r2SCAN gives Zr3Pd2PtIn3 (space group P-62m) a NN Pt–In separation of 2.72 Å, a NN Pd–In separation of 2.75 Å and a NN Zr–Pd separation of 2.93 Å. r2SCAN predicts that O6 Se1 Sr3 (space group P2_1/c) has an rms vibrational amplitude of Sr in the a direction at 298 K of 0.089 Å, a b-axis RMS displacement of Sr at 298 K of 0.090 Å, a 298 K rms displacement ⟨u_c²⟩^(1/2) of strontium atoms of 0.088 Å, an rms vibrational amplitude of Se in the a direction at 298 K of 0.060 Å, a b-axis RMS displacement of Se at 298 K of 0.061 Å and a 298 K rms displacement ⟨u_c²⟩^(1/2) of selenium atoms of 0.059 Å. r2SCAN+rVV10 predicts that a (100)-oriented surface of N1 O1 P1 (space group I2_12_12_1) (remark: may be polar) has an E_surf of 2.12 J/m2. Meep, on r2SCAN gives Sn1 Tb1 Zn1 (space group P6_3/mmc) a dense-line contrast of the mask of 92.2 % and a mask's best-focus shift between two pitches of 13.1 nm. r2SCAN+rVV10 gives C10H14Cu2N4O8 (space group P-1) a net magnetization of 0.034 T. PBEsol gives Co1 Mo2 (space group I4/mcm) ([110] axis strained uniaxially by -2.25%) a mean density of states in a window of roughly ±0.2 eV centred on EF of 1.074 states/eV per atom, a total energy per atom referenced to zero strain of 6.158 meV/atom and a longitudinal stress in uniaxial tension (+) or compression (−) of -6.573 GPa. HSE06 predicts that a (001)-oriented surface of Cr1 F4 Sr1 (space group I4/mcm) (half a plane of Cr termination above 2 F, from the bulk band edges) has a conduction band minimum below the vacuum level of 1.82 eV. PBEsol gives KTiF2Cl2 (space group P4/mmm) a magnetic moment of 0.17 μ_B/atom.